Computed values

Q: What does r2SCAN+rVV10 give for C$_{11}$H$_{16}$Cu$_3$N$_6$OS$_3$ (P-1)?
A: The electrons per atom (filled shells, N 2p) is 3.5, the band centre from the valence band top (filled shells, N 2p) is -5.63 eV, the electrons per atom (filled shells, H 1s) is 0.6, the band centre from the valence band top (filled shells, H 1s) is -6.39 eV, the electrons per atom (filled shells, S 3p) is 4.3 and the band centre from the valence band top (filled shells, S 3p) is -3.89 eV.